DFT results

r2SCAN run on Hf4CO [I4_1md, #109] finished: average Bader volume of Hf = 17.5 Å³, average Bader volume of C = 14.3 Å³, average Bader volume of O = 10.1 Å³
r²SCAN+rVV10 run on GaCuI4 [I-4, #82] finished: average Bader volume of Cu = 16.6 Å³, average Bader volume of Ga = 15.6 Å³, average Bader volume of I = 44.8 Å³
r2SCAN run on SnRh6Mn5 [Immm, #71] finished: average Bader volume of Mn = 10.6 Å³, average Bader volume of Rh = 17.6 Å³, average Bader volume of Sn = 14.8 Å³
r2SCAN run on Hf2YP3 [P-3m1, #164] finished: average Bader volume of Y = 14.5 Å³, average Bader volume of Hf = 13.4 Å³, average Bader volume of P = 24.7 Å³
r2SCAN run on MnTl3O6 [R-3, #148] finished: average Bader volume of Tl = 17.2 Å³, average Bader volume of Mn = 7.3 Å³, average Bader volume of O = 12.9 Å³
r2SCAN run on Ag2SeCl [P2_1/c, #14] finished: average Bader volume of Ag = 20.2 Å³, average Bader volume of Se = 24.4 Å³, average Bader volume of Cl = 24.8 Å³
r2SCAN run on HfZr4Zn3 [P4/mmm] finished: average Bader volume of Hf = 22.7 Å³, average Bader volume of Zr = 18.3 Å³, average Bader volume of Zn = 20.2 Å³
r2SCAN run on Hf5InS8 [C2/m, #12] finished: average Bader volume of In = 31.5 Å³, average Bader volume of Hf = 12.8 Å³, average Bader volume of S = 25.5 Å³
r2SCAN run on In6Ag6Sr [Immm, #71] finished: average Bader volume of Sr = 19.8 Å³, average Bader volume of Ag = 20.2 Å³, average Bader volume of In = 23.0 Å³
r2SCAN run on Gd3YAl4O12 [Pm] finished: average Bader volume of Gd = 13.4 Å³, average Bader volume of Y = 11.8 Å³, average Bader volume of Al = 3.1 Å³, average Bader volume of O = 11.8 Å³
r2SCAN run on Pt6PdSb [P4/mmm, #123] finished: average Bader volume of Pd = 13.9 Å³, average Bader volume of Pt = 16.4 Å³, average Bader volume of Sb = 14.5 Å³
r2SCAN run on Fe14CoSi [Cmmm] finished: average Bader volume of Fe = 11.4 Å³, average Bader volume of Co = 11.7 Å³, average Bader volume of Si = 13.8 Å³
r2SCAN run on Ba6Pt3Sb [P21/m] finished: average Bader volume of Ba = 32.7 Å³, average Bader volume of Pt = 44.7 Å³, average Bader volume of Sb = 55.6 Å³
r2SCAN run on TaTi2Ge6 [C222, #21] finished: average Bader volume of Ti = 10.5 Å³, average Bader volume of Ta = 15.2 Å³, average Bader volume of Ge = 17.7 Å³
r²SCAN+rVV10 run on ScBa3P3 [Pnma, #62] finished: average Bader volume of Ba = 29.1 Å³, average Bader volume of Sc = 12.7 Å³, average Bader volume of P = 40.3 Å³
r²SCAN+rVV10 run on NpAc2Tl2S6 [C2/m, #12] finished: average Bader volume of Tl = 32.9 Å³, average Bader volume of Ac = 25.2 Å³, average Bader volume of Np = 19.4 Å³, average Bader volume of S = 33.5 Å³
r2SCAN run on Al2V2Nb [C2/m, #12] finished: average Bader volume of Nb = 18.1 Å³, average Bader volume of V = 13.6 Å³, average Bader volume of Al = 15.4 Å³
r2SCAN run on Hf2Ga3Al3 [Pmmm] finished: average Bader volume of Hf = 15.7 Å³, average Bader volume of Ga = 19.2 Å³, average Bader volume of Al = 14.8 Å³
r2SCAN run on InLa12Si5 [Immm, #71] finished: average Bader volume of La = 29.7 Å³, average Bader volume of In = 47.4 Å³, average Bader volume of Si = 30.3 Å³
r2SCAN run on La3Pd [Pnma] finished: average Bader volume of La = 32.4 Å³, average Bader volume of Pd = 31.7 Å³
r2SCAN run on Ta2Pd9Te [P4/mmm] finished: average Bader volume of Ta = 12.9 Å³, average Bader volume of Pd = 16.0 Å³, average Bader volume of Te = 21.5 Å³
r2SCAN run on Pd2ZrSi2 [Cmc2_1, #36] finished: average Bader volume of Zr = 14.8 Å³, average Bader volume of Pd = 17.9 Å³, average Bader volume of Si = 14.2 Å³
r2SCAN run on RuLa [Pnma, #62] finished: average Bader volume of La = 24.7 Å³, average Bader volume of Ru = 26.6 Å³
r2SCAN run on Pt5MnTi4 [Pmmm, #47] finished: average Bader volume of Ti = 9.7 Å³, average Bader volume of Mn = 10.8 Å³, average Bader volume of Pt = 20.6 Å³